First-principles data

* Hf$_2$PdBi$_2$ (I4/mmm, No. 139): r²SCAN conventional cell volume 248.6 Å³, number of atoms in the cell 10, volume per atom 24.86 Å³